## CsAg2IrCl8 (P-1)
r²SCAN+rVV10 results
EFG Vzz (Cs): 5.81 ×10²¹ V/m²
Cs quadrupolar asymmetry parameter ηQ: 0.58
absolute value of the nuclear quadrupole coupling constant of cesium: 0.482 MHz
highest Cs NQR frequency: 0.100 MHz

## Al2Ni3Ti (P4/mmm)
r²SCAN results
EFG Vzz (Al): 0.12 ×10²¹ V/m²
Al quadrupolar asymmetry parameter ηQ: 0.00
absolute value of the nuclear quadrupole coupling constant of aluminum: 0.424 MHz
highest Al NQR frequency: 0.127 MHz

## CaCo2Cu4O14Sr4Y (C2/m)
r²SCAN+U results
EFG Vzz (Cu): -8.25 ×10²¹ V/m²
Cu quadrupolar asymmetry parameter ηQ: 0.11
absolute value of the nuclear quadrupole coupling constant of copper: 43.9 MHz
highest Cu NQR frequency: 22.0 MHz
EFG Vzz (Co): 5.30 ×10²¹ V/m²
Co quadrupolar asymmetry parameter ηQ: 0.74

## Br6MnPuRb (P-31c)
r²SCAN+U results
EFG Vzz (Rb): -1.46 ×10²¹ V/m²
Rb quadrupolar asymmetry parameter ηQ: 0.14
absolute value of the nuclear quadrupole coupling constant of rubidium: 4.73 MHz
highest Rb NQR frequency: 2.37 MHz
EFG Vzz (Mn): -0.32 ×10²¹ V/m²
Mn quadrupolar asymmetry parameter ηQ: 0.56

## Ca3Ga2N4 (C2/c)
r²SCAN results
EFG Vzz (Ga): 3.38 ×10²¹ V/m²
Ga quadrupolar asymmetry parameter ηQ: 0.48
absolute value of the nuclear quadrupole coupling constant of gallium: 14.0 MHz
highest Ga NQR frequency: 7.26 MHz

## Ir6RuV3 (P21/m)
r²SCAN results
EFG Vzz (Ru): -3.40 ×10²¹ V/m²
absolute value of the nuclear quadrupole coupling constant of ruthenium: 37.8 MHz
highest Ru NQR frequency: 11.0 MHz

## Tutton salt Tl2Mn(SeO4)2·6H2O
r²SCAN+U results
EFG Vzz (Se): -1.80 ×10²¹ V/m²
Se quadrupolar asymmetry parameter ηQ: 0.48

## Fe8Sc3V (R3m)
r²SCAN results
EFG Vzz (V): -0.43 ×10²¹ V/m²
V quadrupolar asymmetry parameter ηQ: 0.00
absolute value of the nuclear quadrupole coupling constant of vanadium: 0.543 MHz
highest V NQR frequency: 0.116 MHz

## Ce2Na3Se6Tl (C2/m)
r²SCAN+rVV10 results
EFG Vzz (Tl): 6.74 ×10²¹ V/m²
Tl quadrupolar asymmetry parameter ηQ: 0.19

## BaCaCoLa2 (P4/mmm)
r²SCAN results
EFG Vzz (Co): -6.97 ×10²¹ V/m²
Co quadrupolar asymmetry parameter ηQ: 0.00
absolute value of the nuclear quadrupole coupling constant of cobalt: 70.8 MHz
highest Co NQR frequency: 15.2 MHz

## ordered CaIn0.5Ga0.5F4 (P2/m)
r²SCAN results
EFG Vzz (Ca): 3.12 ×10²¹ V/m²
Ca quadrupolar asymmetry parameter ηQ: 0.41
absolute value of the nuclear quadrupole coupling constant of calcium: 3.08 MHz
highest Ca NQR frequency: 0.649 MHz
EFG Vzz (In): -8.58 ×10²¹ V/m²
In quadrupolar asymmetry parameter ηQ: 0.63

## Ag8GaIn4 (Pmm2)
r²SCAN results
EFG Vzz (Ga): -7.55 ×10²¹ V/m²
Ga quadrupolar asymmetry parameter ηQ: 0.26
absolute value of the nuclear quadrupole coupling constant of gallium: 31.2 MHz
highest Ga NQR frequency: 15.8 MHz

## Cr3NiSb4 (P-3m1)
r²SCAN results
EFG Vzz (Ni): -2.02 ×10²¹ V/m²
Ni quadrupolar asymmetry parameter ηQ: 0.00
absolute value of the nuclear quadrupole coupling constant of nickel: 7.90 MHz
highest Ni NQR frequency: 3.95 MHz

## La4YS4 (I4/m)
r²SCAN+rVV10 results
EFG Vzz (La): 2.24 ×10²¹ V/m²
La quadrupolar asymmetry parameter ηQ: 0.28
absolute value of the nuclear quadrupole coupling constant of lanthanum: 11.2 MHz
highest La NQR frequency: 2.38 MHz
EFG Vzz (Y): 3.81 ×10²¹ V/m²
Y quadrupolar asymmetry parameter ηQ: 0.00

## Ga4IrMg (Pmma)
r²SCAN results
EFG Vzz (Mg): -2.17 ×10²¹ V/m²
Mg quadrupolar asymmetry parameter ηQ: 0.48
absolute value of the nuclear quadrupole coupling constant of magnesium: 10.4 MHz
highest Mg NQR frequency: 3.00 MHz

## Cu6TiGeS8 (F-43m)
r²SCAN results
EFG Vzz (Cu): -0.70 ×10²¹ V/m²
Cu quadrupolar asymmetry parameter ηQ: 0.60
absolute value of the nuclear quadrupole coupling constant of copper: 3.70 MHz
highest Cu NQR frequency: 1.96 MHz
EFG Vzz (Ti): 0.00 ×10²¹ V/m²
EFG Vzz (Ge): 0.00 ×10²¹ V/m²

## Ba4I4Si (C2/m)
r²SCAN+rVV10 results
EFG Vzz (Si): 0.69 ×10²¹ V/m²
Si quadrupolar asymmetry parameter ηQ: 0.43

## YZn5Ga2 (Immm)
r²SCAN results
EFG Vzz (Y): -2.73 ×10²¹ V/m²
Y quadrupolar asymmetry parameter ηQ: 0.79
EFG Vzz (Ga): 1.59 ×10²¹ V/m²
Ga quadrupolar asymmetry parameter ηQ: 0.98
absolute value of the nuclear quadrupole coupling constant of gallium: 6.59 MHz
highest Ga NQR frequency: 3.78 MHz

## Cs2F6LiMo (Fm-3m)
r²SCAN+U results
EFG Vzz (Cs): 0.00 ×10²¹ V/m²
EFG Vzz (Li): 0.00 ×10²¹ V/m²
EFG Vzz (Mo): 0.00 ×10²¹ V/m²
EFG Vzz (F): 8.73 ×10²¹ V/m²
F quadrupolar asymmetry parameter ηQ: 0.00

## GdMnRbSe3 (Cmcm)
r²SCAN+rVV10 results
EFG Vzz (Rb): 1.19 ×10²¹ V/m²
Rb quadrupolar asymmetry parameter ηQ: 0.44
absolute value of the nuclear quadrupole coupling constant of rubidium: 3.84 MHz
highest Rb NQR frequency: 1.98 MHz
EFG Vzz (Gd): 7.08 ×10²¹ V/m²
Gd quadrupolar asymmetry parameter ηQ: 0.42

## AgMoSbO6 (P-31c)
r²SCAN results
EFG Vzz (Sb): 1.67 ×10²¹ V/m²
Sb quadrupolar asymmetry parameter ηQ: 0.00
absolute value of the nuclear quadrupole coupling constant of antimony: 21.9 MHz
highest Sb NQR frequency: 6.56 MHz
EFG Vzz (O): 4.77 ×10²¹ V/m²
O quadrupolar asymmetry parameter ηQ: 0.95

## As2LaLi2Na (P-3m1)
r²SCAN results
EFG Vzz (As): 1.57 ×10²¹ V/m²
As quadrupolar asymmetry parameter ηQ: 0.00
absolute value of the nuclear quadrupole coupling constant of arsenic: 11.8 MHz
highest As NQR frequency: 5.89 MHz